Calculated properties

DFT-HSE06 predicts that a disordered solid solution of Pb0.5Sn0.5O (space group P4/nmm, no. 129) has a calculated bandgap of 0.9 eV.
DFT-HSE06 predicts that MgBe2Te3 (space group Cc, no. 9) has a calculated bandgap of 2.8 eV.
DFT-r2SCAN predicts that Rh4PdPt4 (space group I4/mmm) has a total magnetic moment per atom of 0.6 μB per atom.
r2SCAN with HSE06 band edges predicts that interstitial hydrogen in anticotunnite dilithium oxide has a (+/-) defect level above the top of the valence band of 4.11 eV and a (+/-) defect level below the bottom of the conduction band of 3.38 eV.
PET-OMat-S (machine-learned potential) gives CsAuTe2Se (space group C2/c, no. 15) an isotropic shear modulus μ (Hill approximation) of 4.16 GPa, a Hill Young's modulus EH of 11.05 GPa, an ω_max(Γ) of the simulation cell of 182.5 cm⁻¹, a mixing enthalpy with respect to C2/c CsAuSe3 and C2/c CsAuTe3 of 5.461 meV/atom, a VRH Poisson's ratio of 0.330 and a speed of sound (longitudinal, polycrystalline) of 1.727 km/s.
DFT-r2SCAN gives Zr6RuGa2 (space group P-62m, no. 189) a V/N of 20 Å3/atom.
r2SCAN+rVV10 with HSE06 band edges predicts that the rhombohedral KYS2(0001)/rhombohedral RbLuSe2(0001) heterojunction has a valence band offset (KYS2 relative to RbLuSe2) of -0.928 eV and a conduction band offset (KYS2 relative to RbLuSe2) of -0.331 eV.
DFT-r2SCAN gives BaRh2Si2 (space group I4/mmm, no. 139) a calculated bandgap of 0.0 eV.
r2SCAN+rVV10 predicts that C26H30O19 (space group C2) has a ΔHf of -0.5 eV/atom.
HISS predicts that YTaGe (space group P4/nmm, no. 129) has a mean density of states in a window of roughly ±0.2 eV centred on EF of 0.793 states/eV per atom.
DFT-r2SCAN predicts that SrCuAs2 (space group P4/nmm, no. 129) has a ΔHf of -0.7 eV/atom.
DFT-r2SCAN predicts that a (01-12) slab of FeInO3 (space group R32, no. 155) has a surface formation energy of 1.2 J/m2.